First-principles data

GGA-PBEsol run on Mg5In4Al (P4/mmm) finished: unit-cell volume = 217.7 Å³, number of formula units Z = 1